First-principles data

MgCuAu4Al2 (R-3m, no. 166); r2SCAN; interband ε_2 at 0.5 eV 46; interband ε_2 at 0.75 eV 25; interband ε_2 at 1 eV 19; interband ε_2 at 1.25 eV 13; interband ε_2 at 1.5 eV 13; interband ε_2 at 2 eV 20
SrLa5Ag6 (Cmmm, no. 65); r2SCAN; enthalpy of formation -0.3 eV/atom
Sr2PtAl (R3m, no. 160), +2.4% biaxial strain in the (0001) plane, other dimensions held; HSE06; DOS within ~0.2 eV of E_F 0.694 states/eV per atom; ⟨v_F⟩ 5.294 10⁵ m/s; E(ε) − E(0) 11.44 meV per atom; average in-plane stress (tensile positive) 1.957 GPa
Ca2Pd5Ga5 (Pmmm, no. 47); r2SCAN; color coordinate L* 80; a* 5; CIELAB b* 10; colour coordinate C* (CIELAB) 11
film of V(100) on cubic TaN(100); r2SCAN+rVV10; work of interfacial separation 5.57 J/m²; shortest nearest-neighbour distance across the interface 1.92 Å; contact potential difference 0.640 eV
YMg2Rh (Cmcm, no. 63); r2SCAN; minimum magnesium–rhodium bond distance d_min 2.73 Å; minimum yttrium–rhodium bond distance d_min 2.88 Å
MgRhGe4 (I4/mcm, no. 140); r2SCAN; density of states at the Fermi level 0.31 per eV per atom
InW3Te3 (P63/m, no. 176); r2SCAN+rVV10; average net Bader charge per In atom 0.58 e; average net Bader charge per W atom 0.46 e; average net Bader charge per Te atom -0.65 e
Hf6CuBi2 (P-62m, no. 189); r2SCAN; unscreened Drude plasma frequency ħω_p 2.96 eV; lowest unscreened intraband plasma energy over electric-field directions 1.67 eV; energy of the lowest-lying plasmon 17.55 eV; fraction of incident sunlight absorbed by an opaque specimen 48 %; visible light transmittance of a 10 nm film 25 %; spectral width of the indefinite-permittivity range 0.00 eV
CsTmZnTe3 (Cmcm, no. 63), Te vacancy defect, site 8f at 0 0.38 0.55; HSE06 (remark: further charges may be stable; 4f levels left out); transition level ε(0/+2) measured from the VBM 0.77 eV; transition level ε(0/+2) measured down from the CBM 1.32 eV
monoclinic La2SiO5; r2SCAN; stiffness matrix element C11 166 GPa; stiffness matrix element C12 75.3 GPa; stiffness matrix element C13 102 GPa; stiffness matrix element C22 92.2 GPa; stiffness matrix element C23 99.8 GPa; stiffness matrix element C33 234 GPa
(31-1)-oriented Ti2Mo2C3 surface (C2/m, no. 12); r2SCAN; electron work function 4.0 eV
(101)-oriented CuMgZnAlS4 surface (I-4, no. 82); r2SCAN (remark: may be polar); γ_surf 0.9 J/m²
kamiokite (Fe2Mo3O8); MS2; magnetization M 0.0 μB/atom
CuZnGaSe3 (Cm, no. 8), n-type carriers; r2SCAN+SOC (remark: The undoped crystal's own electrons and holes change the coefficient by 10 μV/K or more up to 10¹⁸ per cm³ at 600 K and up to 10¹⁸ at 900 K, and the second set's often at heavier doping and lower temperature too. Those values hang on the gap, and on giving electrons and holes the same relaxation time. r2SCAN usually makes a gap too narrow. HSE06 gives these bands a gap of 1.17 eV); maximum power factor per unit relaxation time (PF/τ) at 300 K 1.3 ×10¹⁰ W/(m K² s); maximum power factor per unit relaxation time (PF/τ) at 600 K 6.5 ×10¹⁰ W/(m K² s); maximum power factor per unit relaxation time (PF/τ) at 900 K 16 ×10¹⁰ W/(m K² s)
C20H20N6O8Zn (P-1, no. 2); r2SCAN+rVV10; m_e* 8.00 m_e